Computed values

Compound	Symmetry	Theory	Result
Sn2ZrSe5Te	P3m1	r2SCAN+rVV10	unit cell volume 244.7 Å³; number of atoms in the cell 9
BaSrMgGa2As4	Cm, #8	PBEsol	unit cell volume 434.3 Å³; number of formula units Z 2
K6H4IBr	C2/m	HSE06	volume of the conventional unit cell 699.4 Å³; number of atoms in the cell 24
FeCo9Pd2	P3m1, #156	HSE06	cell volume V (12 atoms) 154.4 Å³
BaCaS2	P63/mmc, #194	PET-MAD-S 1.6+D3(BJ) (machine-learned potential)	volume of the conventional unit cell 217.2 Å³; number of formula units Z 2
SnSi2O6	C2, #5	MACE-MPA-0+D3(BJ) (machine-learned potential)	volume of the conventional unit cell (18 atoms) 253.5 Å³; volume per atom 14.08 Å³
marcasite FeS2	-	PBE	cell volume (Z = 2) 81.39 Å³
CuZnAuO4	Imma, #74	r2SCAN+U	cell volume (Z = 4) 360.6 Å³